DFT results

Cd2Hg2SeTe3 (space group R-3m)
functional: r²SCAN
remark: doubtful
density of states within about 0.2 eV of the Fermi energy: 0.516 states/eV per atom